Computed values

Within AMSET without the carriers' screening of phonons (r2SCAN's bands fitted to HSE06's, with spin-orbit coupling), Zn5Te4S in Imm2, no. 44 is found to have a relative contribution of polar optical phonons to hole scattering in the pure crystal at 900 K of 92 %, a ratio of the maximum p-type power factor along the best axis to the worst-axis power factor at the same carrier concentration (AMSET, 900 K) of 5.1, a peak thermoelectric power factor (PF) for holes along the most favorable axis calculated with AMSET at 900 K of 15.3 μW/(cm K²), an AMSET electrical conductivity at 900 K for a hole concentration of 10¹⁹ cm⁻³ of 25 S/cm and an AMSET carrier mobility at a p-type doping level of 10¹⁹ cm⁻³ and T = 900 K of 16 cm²/Vs.
Ag2InGaSe4 in I-4 was studied in AMSET without the carriers' screening of phonons (r2SCAN's bands fitted to HSE06's, with spin-orbit coupling), where its relative contribution of polar optical phonons to hole scattering in the pure crystal at 900 K equals 89 %, its ratio of the maximum p-type power factor along the best axis to the worst-axis power factor at the same carrier concentration (AMSET, 900 K) equals 1.2, its peak thermoelectric power factor (PF) for holes along the most favorable axis calculated with AMSET at 900 K equals 12.0 μW/(cm K²), its AMSET electrical conductivity at 900 K for a hole concentration of 10¹⁹ cm⁻³ equals 10 S/cm and its AMSET carrier mobility at a p-type doping level of 10¹⁹ cm⁻³ and T = 900 K equals 6 cm²/Vs.